Calculated properties

Mo5GeB2 (I4/mcm)
functional: r2SCAN meta-GGA
r2SCAN electron-phonon resistivity at 300 K in the lowest-resistivity direction: 37.27 μΩ-cm
resistivity anisotropy ρ_max/ρ_min (r2SCAN): 1.13
phonon-limited resistivity at 77 K from the Ziman formula (r2SCAN): 5.40 μΩ-cm
phonon-limited (1/ρ)(dρ/dT) at T = 300 K from r2SCAN: 0.379 % per K
Drude mean free time of electrons at 300 K from the r2SCAN functional: 5.2 fs
intraband plasma energy at the r2SCAN level: 4.84 eV

SrPt2AuB (P4mm)
functional: r2SCAN meta-GGA
r2SCAN electron-phonon resistivity at 300 K in the lowest-resistivity direction: 9.31 μΩ-cm
resistivity anisotropy ρ_max/ρ_min (r2SCAN): 1.04
phonon-limited resistivity at 77 K from the Ziman formula (r2SCAN): 1.63 μΩ-cm
phonon-limited (1/ρ)(dρ/dT) at T = 300 K from r2SCAN: 0.383 % per K
electron momentum relaxation time at 300 K (Drude model): 39.5 fs
intraband plasma energy at the r2SCAN level: 3.62 eV

Th₄SiAs₃ (#13)
functional: r2SCAN meta-GGA
r2SCAN electron-phonon resistivity at 300 K in the lowest-resistivity direction: 19.82 μΩ-cm